crystal  space group  method  result
CaCN2  #166  PET-OMAD-S (machine-learned potential)  unit cell volume (hexagonal axes) 171.2 Å³; number of atoms in the cell 12
c-ZrO2  -  WC  unit cell volume 131.0 Å³; number of formula units Z 4; volume per atom 10.91 Å³
Cu-Ni-Al compound CuNi5Al2  #139  PET-OMat-S (machine-learned potential)  unit cell volume (16 atoms) 181.8 Å³
NaAl2F7  Imma  DFT (r2SCAN)  unit cell volume 483.6 Å³; number of formula units Z 4
Heusler LiAg2In  Fm-3m  rSCAN  unit cell volume 284.3 Å³; number of atoms in the cell 16
SrNa2SbF  #123  PET-MAD-S 1.6 (machine-learned potential)  unit cell volume 114.9 Å³; number of formula units Z 1
Sn  #206  GFN1-xTB (tight binding)  unit cell volume (16 atoms) 479.6 Å³
strontium copper iridium oxide (Sr2Cu2IrO5)  #15  DFT (r2SCAN)  unit cell volume 551.2 Å³; number of formula units Z 4
lanthanum rhodium silicide (LaRhSi2)  #11  PET-OMat-S (machine-learned potential)  unit cell volume 154.3 Å³; number of atoms in the cell 8
Ti-V-Rh compound Ti5VRh4  #123  DFT (r2SCAN)  unit cell volume (10 atoms) 148.3 Å³
Cd4OS3  #31  DFT (r2SCAN)  unit cell volume 366.2 Å³; number of atoms in the cell 16; volume per atom 22.89 Å³
CaAg2RhF8  P2/m  DFT (r2SCAN)  unit cell volume (12 atoms) 167.5 Å³; volume per atom 13.96 Å³
MgZn4Te5  R3m  DFT (r2SCAN)  unit cell volume (hexagonal axes) 886.8 Å³; number of atoms in the cell 30
calcium oxide (CaO2)  #71  MACE-MPA-0 (machine-learned potential)  unit cell volume (Z = 2) 78.81 Å³
C7H5FO2  #14  r²SCAN+rVV10  unit cell volume (Z = 4) 588.6 Å³; volume per atom 9.810 Å³
lithium calcium phosphide (LiCaP)  #189  DFT-PBEsol  unit cell volume (Z = 3) 169.8 Å³; volume per atom 18.87 Å³
V6FeGe  Pm-3  DFT (r2SCAN)  unit cell volume (Z = 1) 103.4 Å³; volume per atom 12.92 Å³
TlAsSe2  #160  WC  unit cell volume (hexagonal axes) 297.9 Å³; number of atoms in the cell 12
magnesium copper bismuth antimonide (Mg2Cu2BiSb)  #115  hybrid DFT (HSE06)  unit cell volume 249.4 Å³; number of formula units Z 2; volume per atom 20.78 Å³
MgSc3Au2  P4/mmm  r²SCAN+SOC  unit cell volume 123.1 Å³; number of atoms in the cell 6
AlB2-type HfB2  #191  WC  unit cell volume (3 atoms) 29.42 Å³
MoPt2-type Pt2V  -  r²SCAN+rVV10  unit cell volume (6 atoms) 86.28 Å³
Sc-Au compound ScAu8  #139  DFT (r2SCAN)  unit cell volume 320.2 Å³; number of atoms in the cell 18; volume per atom 17.79 Å³
Mn-Co-Pt-Ni compound MnCoPt2Ni2  #10  SevenNet-0 (machine-learned potential)  unit cell volume (Z = 1) 75.82 Å³; volume per atom 12.64 Å³
Re2W2S5Se3  #156  PBE+D3(BJ)  unit cell volume 215.3 Å³; number of formula units Z 1
KNbO3  Pm-3m  SevenNet-0 (machine-learned potential)  unit cell volume 66.82 Å³; number of atoms in the cell 5
Ba2CrF6  Cmce  hybrid DFT (HSE06)  unit cell volume (Z = 4) 574.8 Å³; volume per atom 15.97 Å³
Ni2YGeSb  #107  hybrid DFT (HSE06)  unit cell volume 175.0 Å³; number of formula units Z 2; volume per atom 17.50 Å³
Rb2Zn2H4ClF  I4/mmm  r²SCAN+SOC  unit cell volume (Z = 2) 306.7 Å³
TiAl3-type Pt3V  -  DFT-PBE  unit cell volume (Z = 2) 119.8 Å³
lanthanum palladium oxide (LaPd2O3)  #59  DFT (r2SCAN)  unit cell volume 177.0 Å³; number of formula units Z 2
Zr8Ir5RhPd2  Cm  DFT (r2SCAN)  unit cell volume 591.9 Å³; number of formula units Z 2